{"formula": "Rb2MnU3O12", "sg": "R-3m", "xc": "HSE06 hybrid DFT", "max. abs. magnetic moment per Mn atom (within atomic spheres) [μ_B]": 2.61}
{"formula": "B2S4Sr", "sg": "Cc, #9", "case": "N at the S position (N_{S}) (site 2 of 4), 1 in 24", "xc": "HSE06 hybrid DFT", "remark": "doubtful: the result may have an error that comes from the set-up or the analysis", "highest spin moment of any atom [μ_B]": 0.450}
{"formula": "PbSr4Te5", "sg": "I4/mmm, #139", "xc": "r2SCAN meta-GGA", "lowest ω_opt(Γ) (< 0 if imaginary) [cm^-1]": -28.97, "average electronic part of the relative permittivity": 7.492, "directionally averaged long-wavelength refractive index": 2.737}
{"formula": "BaO11Ti5", "sg": "P21/c, #14", "case": "O monovacancy (V_{O}), site 4e at 0.48 0.24 0.24, in the growth that favours it most", "xc": "r2SCAN with HSE06 band edges", "remark": "further charges may be stable", "formation energy at the VBM for charge state +2 [eV]": -5.47}
{"formula": "KLi3O4Ti", "sg": "P-1, #2", "xc": "r2SCAN, Reuss's bound at 300 K", "bulk modulus (Reuss bound) at 300 K calculated with r²SCAN [GPa]": 60.5}
{"formula": "MgPdRuSn", "sg": "F-43m, #216", "xc": "r2SCAN meta-GGA", "B0 [GPa]": 153}
{"formula": "Ge6HfNi6", "sg": "P6/mmm, #191", "xc": "PET-OMat-S (machine-learned potential)", "remark": "without LO-TO splitting", "highest phonon wavenumber at q = 0 (without LO–TO splitting) [cm^-1]": 329}
{"formula": "CaGe2Ni", "sg": "Immm, #71", "xc": "r2SCAN meta-GGA", "reflectivity for light of wavelength 450 nm [%]": 43, "reflectivity for light of wavelength 550 nm [%]": 46, "reflectivity for light of wavelength 633 nm [%]": 53, "reflectivity for light of wavelength 650 nm [%]": 53}
{"formula": "C6Ca3Fe2MgO18", "sg": "P-1, #2", "case": "at 600 K", "xc": "r2SCAN+U", "wavenumber below which modes carry 50% of the heat in a polycrystal with 100 nm grains [cm^-1]": 87, "wavenumber below which modes carry 90% of the heat in a polycrystal with 100 nm grains [cm^-1]": 217}
{"formula": "ordered Cu2Cd0.5Zn0.5SnS4", "sg": "P-42m, #111", "case": "conduction electrons", "xc": "HSE06+SOC", "thermoelectric power at 300 K and a carrier density of 1e+18 cm⁻³ [μV K⁻¹]": -264, "thermoelectric power at 300 K and a carrier density of 1e+19 cm⁻³ [μV K⁻¹]": -102, "thermoelectric power at 300 K and a carrier density of 1e+20 cm⁻³ [μV K⁻¹]": -29}
{"formula": "F2O6P2Pt", "sg": "P-3, #147", "xc": "r2SCAN+rVV10", "effective hole mass parallel to the ab plane [m_e]": 7.5, "effective hole mass along the crystallographic c axis [m_e]": 23}
{"formula": "CdCl8Sn2Sr", "sg": "P-1, #2", "xc": "r2SCAN+rVV10", "Vzz at the Sn nucleus [×10²¹ V/m²]": -6.79, "EFG asymmetry (Sn)": 0.38}
{"formula": "Al2MgO6Zr", "sg": "P-3m1, #164", "xc": "SevenNet-0 (machine-learned potential)", "volume per atom [Å3/atom]": 11}
{"formula": "LiNi3B2", "sg": "P6222", "xc": "r2SCAN meta-GGA", "electrical resistivity due to phonon scattering at 300 K in the direction of highest conductivity, calculated with r²SCAN [μΩ cm]": 11.77, "ratio of the largest to the smallest principal resistivity calculated with r2SCAN": 2.80, "Ziman resistivity ρe-ph at T = 77 K (r²SCAN) [μΩ cm]": 2.09, "phonon-limited (1/ρ)(dρ/dT) at T = 300 K [% per K]": 0.426, "Drude relaxation time at 300 K (r2SCAN) [fs]": 32.2, "Drude plasma frequency calculated with r2SCAN [eV]": 2.72}
{"formula": "Al3O7P", "sg": "R3m, #160", "xc": "r2SCAN meta-GGA", "a-axis length [angstrom]": 7.700, "unit-cell edge length c [angstrom]": 6.509, "calculated density [g/cm3]": 3.337, "nearest-neighbor distance averaged over all atoms [angstrom]": 1.674, "average distance d_avg from Al to the 5 nearest atoms [angstrom]": 1.860}
{"formula": "IrLa4STe2", "sg": "P2/m, #10", "xc": "r2SCAN+rVV10", "N(EF) with SOC [per eV per atom]": 0.66}
{"formula": "Fe12Ti", "sg": "I4/mmm, #139", "xc": "r2SCAN+SOC", "magnetic anisotropy energy density [MJ/m³]": -0.18, "MAE [meV per magnetic atom]": -0.014, "magnetic polarization J (spin only) [T]": 2.13}
{"formula": "RbCuScCl6", "sg": "C2", "xc": "HSE06 hybrid DFT", "max. abs. magnetic moment per Cu atom (within atomic spheres) [μ_B]": 0.67}
{"formula": "Ba2Cl4Cu4O11Te4", "sg": "P-1, #2", "xc": "r2SCAN+U", "enthalpy of formation [eV atom⁻¹]": -1.5}
{"formula": "Ge2Se3Sn4Te3", "sg": "P2/m, #10", "xc": "PET-OMat-S (machine-learned potential)", "volume per atom [Å3/atom]": 28}
{"formula": "C18H20MnN4O8", "sg": "P-1, #2", "xc": "r2SCAN+rVV10 shifted to the HSE06 gap", "static refractive index n(0)": 1.76, "high-frequency dielectric constant": 3.10, "n(589 nm)": 2.33, "long-wavelength birefringence": 0.415, "birefringence Δn at 589 nm": 1.642, "optical absorption edge at 1 μm⁻¹ (direct transitions only) [eV]": 2.11}
{"formula": "BeN2Si", "sg": "Pna21, #33", "xc": "HSE06 hybrid DFT", "theoretical VBM–CBM gap [eV]": 6.7}
{"formula": "C20H10F8O4", "sg": "P-1, #2", "xc": "r2SCAN+rVV10", "density of states effective mass for electrons [m_e]": 4.1, "conduction-band effective DOS at 300 K [per cm³]": 2.1e+20, "CB1–CB2 separation [eV]": 1.57, "hole effective mass [m_e]": 3.4, "mh* (DOS) [m_e]": 4.3, "effective density of states in the valence band at 300 K [per cm³]": 2.2e+20}
{"formula": "Mn3Ni2O8", "sg": "C2/m, #12", "xc": "HSE06 hybrid DFT", "maximum atomic magnetic moment μ_max [μ_B]": 2.58, "magnetisation μ0M [T]": 0.45, "energy of the lowest non-ferromagnetic order relative to the ferromagnetic state [meV per magnetic atom]": -55}